Simulation summary

DFT-r2SCAN run on PdPtF6 in P21/c, no. 14 finished: heat capacity at constant volume (50 K) = 36.8 J/(mol K), heat capacity at constant volume (100 K) = 83.2 J/(mol K), heat capacity at constant volume (200 K) = 138.4 J/(mol K), heat capacity at constant volume (298 K) = 164.8 J/(mol K), heat capacity at constant volume (600 K) = 188.8 J/(mol K), heat capacity at constant volume (1000 K) = 196.0 J/(mol K)